We ran BEEF-vdW on AgCa5 in P4/mmm and found that its DOS near EF (about ±0.4 eV) is 1.060 states/eV per atom. We ran HSE on Nb4InS8 in P63/mmc and found that its computed band gap is 0.00 eV. When C22H24Cl2Cu2F2N4O12 in P-1 is calculated with r2SCAN+rVV10, the m*_DOS (electrons) is 20 m0, the conduction band effective density of states Nc at room temperature is 2.3e+21 cm^-3, the energy offset of the next same-spin conduction band is 0.23 eV, the hole density-of-states effective mass is 19 m0, the effective DOS Nv (T = 300 K) is 2.1e+21 cm^-3 and the spacing between the uppermost valence band and the next one of like spin is 0.20 eV. When Cu2Pd3Sb in Cmmm is calculated with mBEEF, the DOS near EF (about ±0.4 eV) is 0.355 states/eV per atom. When PbO in Pmn21 is calculated with r2SCAN and r2SCAN+rVV10, the largest linear electro-optic coefficient is 18.8 pm/V, the largest EO figure of merit n³r is 333 pm/V and the highest n³r normalized by the relative permittivity in the field direction is 9.53 pm/V. We ran r2SCAN+U on V2TiMnO6 in P1 and found that its mean Bader charge on manganese atoms is 1.55 e, its mean Bader charge on titanium atoms is 2.34 e, its mean Bader charge on vanadium atoms is 1.96 e and its mean Bader charge on oxygen atoms is -1.30 e. We ran HSE on BaCaO2H2Cl2 in P3m1 and found that its computed Eg^dir is 6.47 eV and its computed Eg^SOC is 6.42 eV. When Li5Ni3Co2O10 in P-1 is calculated with r2SCAN+U, the m*_DOS (electrons) is 6.4 m0, the conduction band effective density of states Nc at room temperature is 4.1e+20 cm^-3, the energy offset of the next same-spin conduction band is 0.65 eV, the hole eff. mass is 6.5 m0, the hole density-of-states effective mass is 11 m0 and the effective DOS Nv (T = 300 K) is 9.5e+20 cm^-3. We ran r²SCAN on TiNbAlC in P-3m1 and found that its PDOS(EF) of titanium 3d orbitals per eV per atom of Ti is 0.36, its PDOS(EF) of niobium 4d orbitals per eV per atom of Nb is 0.54, its PDOS(EF) of aluminum 3p orbitals per eV per atom of Al is 0.074 and its PDOS(EF) of carbon 2p orbitals per eV per atom of C is 0.036. We ran HSE06 + SOC on negative charge carriers (e⁻) in HfZrO4 (hafnium zirconate) in I41md and found that its highest power factor normalised by the relaxation time at room temperature is 45 ×10¹⁰ W/(m K² s), its highest power factor normalised by the relaxation time at 600 K is 91 ×10¹⁰ W/(m K² s) and its highest power factor normalised by the relaxation time at 900 K is 110 ×10¹⁰ W/(m K² s). When Sr2MnO6H6 in P21/c is calculated with r2SCAN+U, the average QTAIM atomic volume of Sr is 16.4 Å³, the average QTAIM atomic volume of Mn is 10.1 Å³, the average QTAIM atomic volume of O is 15.4 Å³ and the average QTAIM atomic volume of H is 2.1 Å³. We ran r2SCAN+rVV10 on Rb2TiTeSeS in C2/m and found that its mean atomic volume is 35.2 Å³ per atom. We ran HSE06 + SOC on CaC6 in R-3m and found that its 300 K thermoelectric power (TEP) without doping is -2 μV K⁻¹, its 600 K thermoelectric power (TEP) without doping is -3 μV K⁻¹ and its 900 K thermoelectric power (TEP) without doping is -5 μV K⁻¹. We ran HSE on neutral V_Te (next to 2 Ti and 1 Zr) in a sheet of Ti3ZrTe8 (36-atom cell, from the pure elements) (remark: doubtful: it includes the strain energy of another functional's geometry) and found that its energy of formation is 2.11 eV. We ran r2SCAN+rVV10 on Sr5PbS6 in C2/m and found that its computed band gap is 2.89 eV. When MgLaCsI6 in P312 is calculated with r2SCAN+rVV10, the ΔE_hull is 77 meV/atom, the crystal binding energy relative to isolated atoms is 3.26 eV/atom, the theoretical density is 3.95 g cm⁻³ and the formation enthalpy with spin-orbit coupling is -1.515 eV/atom. When Pb4CdS3Se2 in I4mm is calculated with GGA-PBEsol, the elastic tensor component C44 is 12.02 GPa, the VRH Poisson's ratio is 0.302, the longitudinal sound velocity vl (polycrystalline) is 3.422 km s⁻¹, the polycrystalline shear wave velocity is 1.823 km s⁻¹ and the Debye temperature from elastic constants is 205.6 K. We ran r²SCAN on CoBe3 in I4/mmm and found that its imaginary part of the interband dielectric function at 0.5 eV is 4.6, its imaginary part of the interband dielectric function at 0.75 eV is 6.4, its imaginary part of the interband dielectric function at 1 eV is 17, its imaginary part of the interband dielectric function at 1.25 eV is 18, its imaginary part of the interband dielectric function at 1.5 eV is 17 and its imaginary part of the interband dielectric function at 2 eV is 24. We ran r²SCAN on Ge_Hf in a-O0.6364La0.1818Hf0.1818 (mean over sites, Fermi level at the valence band's top, against Ge and hcp Hf) (remark: the same calculation in HSE06 failed its lab check; a learned potential made the glass) and found that its ΔEf (charge state +1) is 5.61 eV, its ΔEf (charge state 0) is 5.75 eV, its ΔEf (charge state -1) is 9.20 eV and its ΔEf (charge state -2) is 11.22 eV. When SrBa5Te6 in C2/m is calculated with r2SCAN+rVV10, the one-dimensional rms displacement of Ba atoms at 298 K is 0.114 Å, the one-dimensional rms displacement of Sr atoms at 298 K is 0.118 Å and the one-dimensional rms displacement of Te atoms at 298 K is 0.115 Å. When SnLi3Ge2 in Cmcm (compare: mixture) is calculated with LDA, the LDA equilibrium volume is 17.47 Å³ per atom and the E_f (LDA) is -0.280 eV/atom. When W3Cr2V3 in Fmmm is calculated with mBEEF, the DOS near EF (about ±0.4 eV) is 0.746 states/eV per atom. When holes in the valence band of Mo2TiSe4S2 in P3m1 is calculated with r2SCAN + SOC (remark: The undoped crystal's own electrons and holes change the coefficient by 10 μV/K or more up to 10²⁰ per cm³ at 300 K, up to 10²⁰ at 600 K and up to 10²¹ at 900 K, and the second set's often at heavier doping and lower temperature too. Those values, of which some even have their sign reversed, hang on the overlap, and on giving electrons and holes the same relaxation time. r2SCAN can close a real gap. HSE06 gives these bands a gap of 0.05 eV), the thermopower at room temperature for a doping level of 1e+18 cm⁻³ is -39 μV K⁻¹, the thermopower at room temperature for a doping level of 1e+19 cm⁻³ is -38 μV K⁻¹, the thermopower at room temperature for a doping level of 1e+20 cm⁻³ is -25 μV K⁻¹ and the thermopower at room temperature for a doping level of 1e+21 cm⁻³ is 52 μV K⁻¹. We ran r²SCAN on CuZr4 in I4/mmm and found that its DOS near EF (about ±0.2 eV) is 0.860 states/eV per atom, its unscreened plasma energy averaged over polarisation directions is 3.478 eV, its Drude ħω_p (c-axis component) is 2.626 eV, its orientation-averaged ρλ product is 16.52 10⁻¹⁶ Ω m², its resistivity–mean free path product in the basal plane is 13.27 10⁻¹⁶ Ω m² and its ρ0 × λ (∥ c) is 32.48 10⁻¹⁶ Ω m². When Ba8As5Te in I-4 is calculated with r2SCAN+rVV10, the modulus of elasticity in shear is 17.9 GPa, the Young's modulus E is 45.6 GPa, the lateral contraction ratio ν is 0.28, the theoretical density is 5.31 g cm⁻³, the bulk modulus under hydrostatic loading is 33.9 GPa and the universal anisotropic index is 0.40. When P-62m SrAs(10-10) on an I-42d CuGaTe2(110) substrate is calculated with r2SCAN+rVV10, the work of separation W_sep is 1.08 J m⁻², the minimum interfacial distance is 2.43 Å and the interface dipole is -1.86 eV. We ran r²SCAN on Sc4RuIr3 in I4/mmm and found that its PDOS(EF) of scandium 3d orbitals per eV per atom of Sc is 0.22, its PDOS(EF) of ruthenium 4d orbitals per eV per atom of Ru is 0.21 and its PDOS(EF) of iridium 5d orbitals per eV per atom of Ir is 0.15. We ran PET-OMAD-S (machine-learned potential) on Ga2AlInP4 in Amm2 and found that its frequency of the lowest Γ-point optical mode (negative values denote imaginary frequencies) is 55.13 cm^-1. We ran PET-OMAD-S (machine-learned potential) on NiCa4S6 in R-3c and found that its mean atomic volume is 20.1 Å³ per atom. When Pd4AgSn in C2/m is calculated with r²SCAN, the Sn 5p electron count per atom (filled states) is 2.5 and the centre of gravity of the occupied Sn 5p states with respect to the Fermi energy is -4.16 eV. When AuPtAg10 in Fmmm (-1.5% biaxial strain in the (100) plane) is calculated with HSE, the mean atomic volume is 17.2 Å³ per atom. When Pt2Nb3 in I4/mmm is calculated with PET-MAD-S 1.6 (machine-learned potential), the mean atomic volume is 17.2 Å³ per atom.